Al2Ga2SSe5 (P-3m1) by BEEF-vdW -> DOS near EF (about ±0.2 eV) 0.126 states/eV per atom
NpS5Sr2Zn (Cmc2_1) by r2SCAN -> mean Bader effective charge QB of Sr 1.56 e, mean Bader effective charge QB of Zn 0.90 e, mean Bader effective charge QB of Np 2.02 e, mean Bader effective charge QB of S -1.21 e
stannite AZTS by r2SCAN+SOC (remark: The undoped crystal's own electrons and holes change the coefficient by 10 μV/K or more up to 10¹⁸ per cm³ at 600 K and up to 10¹⁹ at 900 K, and the second set's often at heavier doping and lower temperature too. Those values, of which some even have their sign reversed, hang on the gap, and on giving electrons and holes the same relaxation time. r2SCAN usually makes a gap too narrow. HSE06 gives these bands a gap of 1.34 eV) -> undoped electrical conductivity over relaxation time at 600 K 0.0086 ×10¹⁸ per Ω m s, undoped electrical conductivity over relaxation time at 900 K 0.14 ×10¹⁸ per Ω m s
ScSI (Pmmn) by r2SCAN -> ΔHf -1.88 eV/atom
SrAl4C2N2 (P42/m) by r2SCAN -> density 3.74 g/cc, ΔE vs. competing phases 31 meV per atom, E_coh 5.37 eV/atom
platinum(IV) selenide, sheet by LDA -> EA 4.61 eV
wurtzite magnesium selenide, Se self-interstitial by r2SCAN+rVV10 with HSE06 band edges -> charge-state transition level (2+/+) referenced to the VBM 0.43 eV, charge-state transition level (2+/+) under the CBM 3.25 eV, charge-state transition level (+/0) referenced to the VBM 0.66 eV, charge-state transition level (+/0) under the CBM 3.02 eV, charge-state transition level (0/2-) referenced to the VBM 2.71 eV, charge-state transition level (0/2-) under the CBM 0.98 eV
MgS(100) with a PdSb2(110) overlayer by r2SCAN+rVV10 -> shortest distance across the interface 2.69 Å, interface dipole (ID) 0.52 eV